Simulation summary

Crystal, Symmetry, Functional, Magnetic anisotropy constant [MJ/m³], Magnetic anisotropy energy [meV per magnetic atom], Magnetic anisotropy field [T], Magnetic hardness parameter, Bound on the energy product [kJ/m³], Spin magnetisation [T]
Mn1 Pt5, Cmmm, r²SCAN+SOC, 2.74, 1.6, 10, 2.81, 87, 0.66